Simulation summary

PBE predicts that Ga2Sc5InN8 (P1) has a cell volume V of 216.1 Å³, a number of formula units Z of 1 and a volume per atom of 13.50 Å³.

PBEsol predicts that V4N5 (I4/m, #87) has a cell volume V (Z = 2) of 159.3 Å³.

r²SCAN predicts that TiNbSb (I4mm, #107) has a cell volume V (Z = 2) of 111.5 Å³ and a volume per atom of 18.59 Å³.

PBEsol gives CdZn3Te3S (Amm2, #38) a cell volume V (16 atoms) of 432.4 Å³ and a volume per atom of 27.03 Å³.

MACE-MPA-0 (machine-learned potential) predicts that Co3NiGe4 (Pm, #6) has a cell volume V (Z = 1) of 106.8 Å³ and a volume per atom of 13.35 Å³.

PBE predicts that NbAs (I41md, #109) has a cell volume V (Z = 4) of 143.7 Å³ and a volume per atom of 17.96 Å³.

r²SCAN+rVV10 gives LiMg4Pd4GeSb3 (Pmm2, #25) a cell volume V of 246.0 Å³, a number of atoms in the cell of 13 and a volume per atom of 18.92 Å³.

PET-OMat-S (machine-learned potential) gives HgRu2P (Cmcm) a cell volume V of 253.6 Å³ and a number of atoms in the cell of 16.

r²SCAN+SOC predicts that Sc3As2Se (Immm, #71) has a cell volume V of 245.4 Å³ and a number of atoms in the cell of 12.

r²SCAN predicts that LiUO3 (R-3c, #167) has a cell volume V (hexagonal axes, Z = 6) of 385.2 Å³.

SevenNet-l3i5 (machine-learned potential) gives CoPtNiAl3 (Amm2, #38) a cell volume V of 154.8 Å³, a number of formula units Z of 2 and a volume per atom of 12.90 Å³.

LDA gives Al2AsSb (R3m, #160) a cell volume V (hexagonal axes) of 303.5 Å³ and a number of formula units Z of 3.

r²SCAN+rVV10 gives rock-salt PbSe (Fm-3m, #225) a cell volume V (Z = 4) of 231.5 Å³.

GFN1-xTB (tight binding) gives wurtzite AlAs (P63mc) a cell volume V (Z = 2) of 86.75 Å³ and a volume per atom of 21.69 Å³.

HSE06 predicts that AcP (Fm-3m, #225) has a cell volume V of 249.0 Å³ and a number of formula units Z of 4.

BEEF-vdW predicts that Cd7Sn3 (C2/m, #12) has a cell volume V (Z = 2) of 511.5 Å³.